NiAs-type aluminum arsenide in No. 194 by LDA -> conventional cell volume 70.39 Å³, number of formula units Z 2
CuZnFe4O8 in Cm by r²SCAN+U -> unit-cell volume 298.2 Å³, number of formula units Z 2
zinc-blende gallium(III) arsenide by SCAN -> unit-cell volume (Z = 4) 182.5 Å³
Ta2O5 in Pmmn by PBEsol -> unit cell volume 193.5 Å³, number of atoms in the cell 14
tetragonal Cs₂PbCl₂At₂ in No. 139 by PBEsol -> unit cell volume (14 atoms) 610.3 Å³, volume per atom 43.59 Å³
trigonal CdSn₃GeTe₂Se₃ in No. 156 by r²SCANh -> conventional cell volume (10 atoms) 293.5 Å³, volume per atom 29.35 Å³
α-tellurium dioxide by r²SCAN+rVV10 -> unit cell volume (12 atoms) 174.8 Å³, volume per atom 14.57 Å³
orthorhombic MoNi₃As₃ in No. 55 by r²SCAN -> unit cell volume 399.3 Å³, number of formula units Z 4
AcNi2Sb2 in P4/nmm by r²SCAN -> unit cell volume (10 atoms) 212.0 Å³
YCrMoN4 in Pnma by r²SCAN -> unit cell volume 368.8 Å³, number of formula units Z 4
epsilon-titanium dihydride in No. 139 by r²SCAN -> volume of the unit cell 42.71 Å³, number of atoms in the cell 6
Ta3MoSi2C2 in P3m1 by r²SCAN -> unit-cell volume (Z = 1) 107.8 Å³